Zr2Ru3Ga2 (#12) was studied in r²SCAN, where its formation energy equals -0.56 eV atom⁻¹.

Within N12, IrCo6Ni5 (#65) (remark: doubtful: it includes the strain energy of another functional's geometry) is found to have a formation energy of 0.02 eV atom⁻¹.

Within r²SCAN+rVV10, Nb2NiSe2S4 (#12) is found to have a formation energy of -0.91 eV atom⁻¹.

Within DFT-LDA, CsRbRuCl4Br2 (#119) (remark: doubtful: it includes the strain energy of another functional's geometry) is found to have a formation energy of -1.39 eV atom⁻¹.

CsAg2Br2Cl (#63) was studied in r²SCAN+rVV10, where its formation energy equals -1.03 eV atom⁻¹.

La2Fe2O3S2 (#139) was studied in mBEEF, where its formation energy equals -2.33 eV atom⁻¹.

Within r²SCAN, CaPt2In7 (#139) is found to have a formation energy of -0.48 eV atom⁻¹.

Within r²SCAN, PtAuAl2 (#225) is found to have a formation energy of -0.63 eV atom⁻¹.

C16H12N8Zn (#15) was studied in r²SCAN+rVV10, where its formation energy equals 0.05 eV atom⁻¹.

Sr4Ag3AuBi4 (#8) was studied in HSE (remark: doubtful: it includes the strain energy of another functional's geometry), where its formation energy equals -0.74 eV atom⁻¹.

Within r²SCAN+rVV10, La6Bi3Sb2Se (C2/m) is found to have a formation energy of -1.54 eV atom⁻¹.

GeCl2·2H2O (#14) was studied in r²SCAN+rVV10, where its formation energy equals -1.05 eV atom⁻¹.